Computed values

CSi3 in R3m, No. 160 was studied in GFN1-xTB (tight binding), where its volume of the conventional unit cell (hexagonal axes) equals 195.3 Å³, its number of formula units Z equals 3 and its volume per atom equals 16.28 Å³.
Li4SnS4 in I4_1, No. 80 was studied in DFT (r2SCAN), where its unit-cell volume equals 797.8 Å³ and its number of formula units Z equals 4.
Within r2SCAN+rVV10, ScCCl in C2/m, No. 12 is found to have a volume of the conventional unit cell (12 atoms) of 201.5 Å³.
Within DFT (r2SCAN), Mg2Pd5Te in Pbam is found to have a unit-cell volume of 259.4 Å³, a number of formula units Z of 2 and a volume per atom of 16.21 Å³.
Within r2SCAN+rVV10, FeSnSe3 in Cccm is found to have a volume of the unit cell of 497.8 Å³ and a number of formula units Z of 4.
MgLa2MoO6 in R-3, No. 148 was studied in DFT (r2SCAN), where its unit cell volume (hexagonal axes) equals 376.1 Å³ and its number of atoms in the cell equals 30.
Tl4TiTe4 in P2_1/c, No. 14 was studied in r2SCAN+rVV10, where its cell volume equals 1265 Å³, its number of formula units Z equals 4 and its volume per atom equals 35.14 Å³.
3R-MoS2 was studied in r2SCAN+rVV10, where its volume of the unit cell (hexagonal axes, 9 atoms) equals 162.4 Å³.
HfZr3O8 in P1 was studied in DFT (r2SCAN), where its conventional cell volume equals 136.0 Å³ and its number of atoms in the cell equals 12.
Within DFT (r2SCAN), Li4Cu2Ag3 in P-1 is found to have a cell volume (Z = 1) of 131.0 Å³.
Within DFT (PBEsol), In2W3O12 in Pbcn is found to have a unit cell volume (68 atoms) of 1287 Å³ and a volume per atom of 18.92 Å³.
Sc4MgRhIr2 in R-3m, No. 166 was studied in DFT (r2SCAN), where its conventional cell volume (hexagonal axes) equals 419.0 Å³, its number of formula units Z equals 3 and its volume per atom equals 17.46 Å³.
thenardite-type Cd2SiO4 was studied in PET-MAD-S 1.6 (machine-learned potential), where its unit cell volume (Z = 8) equals 699.6 Å³.
Within r2SCAN+rVV10, Zr2GeTe2 in R-3m is found to have a unit-cell volume (hexagonal axes) of 390.6 Å³, a number of formula units Z of 3 and a volume per atom of 26.04 Å³.
Within DFT (PBE), Ge2ZrTiO6 in Pmm2, No. 25 is found to have a cell volume of 139.7 Å³ and a number of formula units Z of 1.
SnSi2 in Fm-3m, No. 225 was studied in DFT (PBE), where its unit cell volume (Z = 4) equals 281.9 Å³ and its volume per atom equals 23.49 Å³.
HfTaFe4 in P6_3mc, No. 186 was studied in PET-OMat-S (machine-learned potential), where its volume of the conventional unit cell equals 161.8 Å³ and its number of formula units Z equals 2.
Within DFT (r2SCAN), In3Al4As6Sb in Imm2 is found to have a volume of the unit cell of 728.2 Å³ and a number of atoms in the cell of 28.
RbMgSbSe3 in P2_1/m, No. 11 was studied in r2SCAN+rVV10, where its unit cell volume (Z = 2) equals 380.2 Å³.
ThSe in Pm-3m, No. 221 was studied in PET-MAD-S 1.6 (machine-learned potential), where its unit cell volume equals 48.67 Å³ and its number of formula units Z equals 1.
Within DFT (r2SCAN), Mn4RuB2P in I4/mcm, No. 140 is found to have a unit cell volume (Z = 4) of 341.4 Å³.
GaAl2P2As in P3m1, No. 156 was studied in DFT (PBE), where its unit cell volume equals 131.0 Å³, its number of formula units Z equals 1 and its volume per atom equals 21.84 Å³.
W2MoSi6 in C2/m was studied in PET-OMAD-S (machine-learned potential), where its unit cell volume (18 atoms) equals 240.2 Å³.
K2TaBiS6 in P4/mmm, No. 123 was studied in SevenNet-0 (machine-learned potential), where its conventional cell volume equals 267.3 Å³ and its number of formula units Z equals 1.
Within DFT (r2SCAN), NiO2 in R-3m is found to have a volume of the unit cell (hexagonal axes, 9 atoms) of 92.34 Å³.
HfZrSe3Te in C2/m, No. 12 was studied in HSE06+D3, where its volume of the conventional unit cell (24 atoms) equals 656.7 Å³.
Ba5ZnI4 in I4/m was studied in r2SCAN+rVV10, where its volume of the conventional unit cell equals 840.6 Å³ and its number of formula units Z equals 2.
SbN9 in R-3 was studied in PET-OMAD-S+D3(BJ) (machine-learned potential), where its volume of the unit cell (hexagonal axes) equals 803.6 Å³ and its number of formula units Z equals 6.
Cs2MgSiO4 in Cmc2_1, No. 36 was studied in DFT (PBE), where its volume of the unit cell equals 631.7 Å³, its number of formula units Z equals 4 and its volume per atom equals 19.74 Å³.
Si3CN4 in Pm was studied in DFT (PBEsol), where its unit-cell volume (Z = 1) equals 84.98 Å³.
Within DFT (r2SCAN), Mo3Al5 in P4/mmm is found to have a unit cell volume (Z = 1) of 120.6 Å³ and a volume per atom of 15.08 Å³.
Within DFT (r2SCAN), Hg4Si3GeSe4 in Cm, No. 8 is found to have a unit cell volume of 628.0 Å³, a number of formula units Z of 2 and a volume per atom of 26.16 Å³.